First-principles data

Compound	Symmetry	Functional	V_zz(Mn) [×10²¹ V/m²]	Mn quadrupolar asymmetry parameter η_Q	abs(C_Q) for Mn [MHz]	Highest NQR transition frequency for Mn [MHz]	V_zz(Sb) [×10²¹ V/m²]	Sb quadrupolar asymmetry parameter η_Q
MnSb2F8	C2/m	r2SCAN+U+rVV10	2.29	0.53	18.3	5.22	-30.9	0.19